DFT results

crystal  symmetry  functional  result
Cu4Pd  C2/m  r2SCAN meta-GGA  cell volume 122.5 Å³; number of atoms in the cell 10; volume per atom 12.25 Å³
NbCuAg2Te4  P-42m  r2SCAN meta-GGA  conventional cell volume (Z = 1) 245.8 Å³